Computed values

Within r²SCAN+D3, D024 HfPd₃ is found to have a unit cell volume of 248.5 Å³, a number of formula units Z of 4 and a volume per atom of 15.53 Å³.
Within HSE06, indium gallium nitride (InGa₄N₅) (R3m) is found to have a unit cell volume (hexagonal axes) of 364.8 Å³, a number of formula units Z of 3 and a volume per atom of 12.16 Å³.
Within rSCAN, GaBPSb (P3m1) is found to have a unit cell volume (4 atoms) of 77.10 Å³.
Within r²SCAN+D3(BJ), zinc-blende ZnS is found to have a unit cell volume (8 atoms) of 153.1 Å³ and a volume per atom of 19.14 Å³.
Within PBEsol, yttrium telluride (YTe₂) (P4/nmm) is found to have a unit cell volume (Z = 2) of 168.1 Å³.
Within rev-vdW-DF2, iron nickel telluride (FeNiTe) (P3̄m1) is found to have a unit cell volume of 105.5 Å³ and a number of atoms in the cell of 6.
the Na-Mg-Pt-Ga compound NaMg₃Pt₂Ga₂ (P3m1) was studied in PBEsol, where its unit cell volume (Z = 1) equals 145.5 Å³ and its volume per atom equals 18.19 Å³.
Within r2SCAN, Ge3ZrSn2O9 (Cmmm) is found to have a unit cell volume of 408.7 Å³ and a number of formula units Z of 2.
Within MACE-MPA-0 (machine-learned potential), CsSbTeO₆ (P312) is found to have a unit cell volume of 170.9 Å³ and a number of atoms in the cell of 9.
Within PBEsol, the Ti-Nb-Mn compound TiNbMn₄ (P3̄m1) is found to have a unit cell volume (12 atoms) of 149.4 Å³.
Within PBEsol, RhCuAl2 (Fm-3m) is found to have a unit cell volume (Z = 4) of 209.6 Å³.
the La-Ni-Zn compound La₄Ni₂Zn₃ (P2/m) was studied in r2SCAN, where its unit cell volume equals 210.6 Å³ and its number of atoms in the cell equals 9.
Within PET-MAD-S 1.6 (machine-learned potential), the Nb-V-Au compound Nb₃VAu₂ (P1) is found to have a unit cell volume (Z = 1) of 102.2 Å³.
NaLi₂TeF (P4/mmm) was studied in HSE06, where its unit cell volume (5 atoms) equals 84.42 Å³.
Within PBEsol, the Co-Fe-Cd compound Co₂FeCd (P4/mmm) is found to have a unit cell volume of 50.61 Å³ and a number of atoms in the cell of 4.
Within PBEsol, Ag3BiSe4 (I-42m) is found to have a unit cell volume of 437.3 Å³, a number of atoms in the cell of 16 and a volume per atom of 27.33 Å³.
Within PBEsol, bismuth iron sulfide (BiFeS₃) (R3m) is found to have a unit cell volume (hexagonal axes) of 296.7 Å³ and a number of atoms in the cell of 15.
Within r2SCAN, the Au-Cu-Sn compound Au₂CuSn (R3m) is found to have a unit cell volume (hexagonal axes) of 227.1 Å³ and a number of formula units Z of 3.
cobalt vanadium selenide (CoV₂Se₄) (C2/m) was studied in MACE-MPA-0 (machine-learned potential), where its unit cell volume equals 243.4 Å³, its number of atoms in the cell equals 14 and its volume per atom equals 17.39 Å³.
Within PBE, NiAs-type PdSb is found to have a unit cell volume of 84.46 Å³, a number of formula units Z of 2 and a volume per atom of 21.12 Å³.
trigonal Te (P3121) was studied in PET-OMat-S (machine-learned potential), where its unit cell volume equals 105.5 Å³ and its number of atoms in the cell equals 3.
the Mn-Ni-Pd-Cu compound Mn₄Ni₅PdCu₂ (I4mm) was studied in r2SCAN, where its unit cell volume (24 atoms) equals 295.4 Å³.
Within PET-MAD-S 1.6 (machine-learned potential), gold silver antimonide (Au₅AgSb) (P4/mmm) is found to have a unit cell volume of 138.8 Å³ and a number of atoms in the cell of 7.
C₁₅H₁₄BrNO₃ (P1̄) was studied in r²SCAN+rVV10, where its unit cell volume (68 atoms) equals 637.2 Å³.
K2NiF4-type Ca₂SiO₄ (I4/mmm) was studied in r²SCAN+D3(BJ), where its unit cell volume (Z = 2) equals 146.3 Å³.
NdPt2SiGe (I4mm) was studied in PET-OMat-S (machine-learned potential), where its unit cell volume equals 186.7 Å³ and its number of atoms in the cell equals 10.
Within PET-MAD-S 1.6 (machine-learned potential), Sr₃AsBr₃ (Pm3̄m) is found to have a unit cell volume of 244.6 Å³, a number of atoms in the cell of 7 and a volume per atom of 34.94 Å³.
Mg2ZrO4 (Imma) was studied in rigid-ion Morse (force field), where its unit cell volume (28 atoms) equals 336.4 Å³ and its volume per atom equals 12.02 Å³.
the La-Pd-Ga compound LaPd₆Ga₄ (P6̄m2) was studied in r2SCAN, where its unit cell volume equals 183.4 Å³, its number of atoms in the cell equals 11 and its volume per atom equals 16.67 Å³.
Bi3SbTe6 (R3m) was studied in PBE+D3(BJ), where its unit cell volume (hexagonal axes) equals 992.3 Å³ and its number of formula units Z equals 3.
the La-Ag-Au compound LaAg₂Au₄ (I4/mmm) was studied in r2SCAN, where its unit cell volume equals 282.9 Å³, its number of formula units Z equals 2 and its volume per atom equals 20.21 Å³.
Sn3(AsO4)F3 (R3) was studied in r2SCAN, where its unit cell volume (hexagonal axes) equals 607.2 Å³, its number of atoms in the cell equals 33 and its volume per atom equals 18.40 Å³.